Simulation summary

Formula, Symmetry, Theory, Result
double perovskite BiYBa₂O₆, Fm3̄m, PBEsol, unit cell volume 628.6 Å³; number of atoms in the cell 40; volume per atom 15.71 Å³
NiZnC6N6, Fm-3m, SG4, cell volume 1078 Å³; number of formula units Z 4; volume per atom 19.26 Å³
Ni₆CoMn, R3̄m, SCAN, unit cell volume (hexagonal axes) 261.5 Å³; number of formula units Z 3
In₃AgRh₂, P4/mmm, r2SCAN, unit cell volume 105.4 Å³; number of atoms in the cell 6